Simulation summary

Within r2SCAN, Zn8Ge [I4/mmm] is found to have a unit cell volume of 268.3 Å³, a number of formula units Z of 2 and a volume per atom of 14.91 Å³.
Bi3Pr3Li6Te4O24 [I4_132] was studied in r2SCAN, where its conventional cell volume (Z = 4) equals 2010 Å³ and its volume per atom equals 12.56 Å³.
Within LDA, GaB3N2P2 [Imm2] is found to have a cell volume V (Z = 2) of 220.4 Å³.
Mn5Te4 [I4/m] was studied in MACE-MPA-0 (machine-learned potential), where its cell volume V (18 atoms) equals 362.7 Å³.
Within r2SCAN+U, CrICl2 [C2/m] is found to have a unit cell volume of 449.8 Å³, a number of atoms in the cell of 16 and a volume per atom of 28.11 Å³.
Within HSE06+D3(BJ), Mo2NbSnS8 [Amm2] is found to have a unit cell volume of 881.8 Å³ and a number of formula units Z of 4.
Within PBE, AlSc2InN4 [I-4m2] is found to have a volume of the unit cell (16 atoms) of 180.6 Å³ and a volume per atom of 11.29 Å³.
Within r2SCAN, Bi8Sm3LaO18 [P1] is found to have a unit cell volume (30 atoms) of 488.4 Å³.